Computed values

crystal; symmetry; theory; result
β-gallium nitride; -; rev-vdW-DF2; "unit cell volume 93.04 Å³; number of atoms in the cell 8; volume per atom 11.63 Å³"
InAgPdPt; Pmmm; optB88-vdW; "unit cell volume 68.33 Å³; number of formula units Z 1"
Ca3Li; P4/mmm; DFT-r2SCAN; "unit cell volume 151.1 Å³; number of formula units Z 1"
10H-zinc sulfide; -; PET-OMat-S (machine-learned potential); "unit cell volume 404.1 Å³; number of formula units Z 10"
Nb3Ga2C; P4132; PET-OMAD-S (machine-learned potential); "unit cell volume 345.9 Å³; number of atoms in the cell 24"
PdBaGe3; I4mm; DFT-r2SCAN; unit cell volume (Z = 2) 218.0 Å³
BiAuSc2O6; C2/m; r²SCAN+rVV10; "unit cell volume 270.8 Å³; number of atoms in the cell 20"
HfCdMgO4; P4_122; r²SCAN+rVV10; "unit cell volume 355.3 Å³; number of atoms in the cell 28; volume per atom 12.69 Å³"
Ca2CuO3 (dicalcium cuprate); Immm; DFT-PBEsol; "unit cell volume 147.3 Å³; number of atoms in the cell 12"
chalcopyrite AgInSe2; I-42d; PBE+D4; "unit cell volume 447.3 Å³; number of formula units Z 4"
Y2CaTe2Br4; C2/m; r²SCAN+rVV10; unit cell volume (Z = 2) 618.1 Å³
PtHfSSe3; Pm; PBE+D3(BJ); unit cell volume (6 atoms) 128.2 Å³
Ca2Pd2Ga; C2/c; DFT-r2SCAN; "unit cell volume 426.5 Å³; number of formula units Z 4"
Sc2Se2O6ClF; Pm; DFT-PBEsol; "unit cell volume 198.9 Å³; number of atoms in the cell 12"
B7O9F3; R3; DFT-PBE; unit cell volume (hexagonal axes, 57 atoms) 1292 Å³
CuLa3O6; P2/m; DFT-PBEsol; unit cell volume (Z = 1) 144.8 Å³